Simulation summary

- Ti2AlCu (space group P4/mmm): PET-OMat-S (machine-learned potential) cell volume V 61.06 Å³, number of formula units Z 1, volume per atom 15.26 Å³